Ba₂SmInTe₅ (Cmc2₁); revTPSS; unit cell volume: 1317 Å³; number of formula units Z: 4
Sc₄In₂AlGaN₈ (Fmm2); MACE-MPA-0 (machine-learned potential); cell volume V: 721.0 Å³; number of atoms in the cell: 64
Sc₃Ga₂N₅ (I4/mmm); vdW-DF2; volume of the unit cell: 234.7 Å³; number of formula units Z: 2
Sr₂CoTi₂O₇ (C2/c); r²SCAN+U; unit cell volume (Z = 4): 641.8 Å³; volume per atom: 13.37 Å³
ordered Ga₀.₅Al₀.₅Sb (R3m); DFT (r2SCAN); volume of the unit cell (hexagonal axes, 12 atoms): 350.0 Å³
ScCoRuSi₂ (I-4m2); DFT (r2SCAN); conventional cell volume: 146.0 Å³; number of atoms in the cell: 10
BiSb (F-43m); PBE+D3(BJ); unit cell volume (8 atoms): 348.9 Å³; volume per atom: 43.61 Å³
Ca₂ZrTiO₆ (Pmm2); SevenNet-l3i5 (machine-learned potential); unit cell volume: 140.4 Å³; number of formula units Z: 1
BaLaCoSe₄ (I4mm); hybrid DFT (HSE06); volume of the unit cell: 362.4 Å³; number of atoms in the cell: 14
RbK5F6 (C2/m); DFT (r2SCAN); unit cell volume: 465.6 Å³; number of atoms in the cell: 24
Ge2Y2Te5 (P-3m1); rVV10; volume of the conventional unit cell: 289.7 Å³; number of formula units Z: 1; volume per atom: 32.19 Å³
Hf₃Ni₄Zn₂ (C2/m); r²SCAN+rVV10; unit cell volume (18 atoms): 263.3 Å³